Computed values

[r²SCAN] Ac2 Mo3 S12 (C2/c, monoclinic): volume of the conventional unit cell (Z = 4) = 1861 Å³, volume per atom = 27.37 Å³
[r2SCAN+rVV10] scheelite-type calcium tungstate: conventional cell volume = 306.5 Å³, number of atoms in the cell = 24
[r²SCAN] Co2 Mn1 Pt2 (C2/m, monoclinic): cell volume V (10 atoms) = 136.5 Å³
[GGA-PBEsol] Au6 Gd1 Si2 (P4/mmm, tetragonal): cell volume V (Z = 1) = 158.8 Å³
[r²SCAN] Pt3ZnB (C2/m): cell volume V = 282.8 Å³, number of formula units Z = 4, volume per atom = 14.14 Å³
[r²SCAN] arsenopyrite-type FeAsSe: volume of the unit cell (Z = 4) = 188.0 Å³
[r²SCAN] CdNiC2O6 (R-3): cell volume V (hexagonal axes) = 304.0 Å³, number of formula units Z = 3, volume per atom = 10.13 Å³
[HSE] Mo7Al (Cmmm): unit-cell volume = 244.1 Å³, number of formula units Z = 2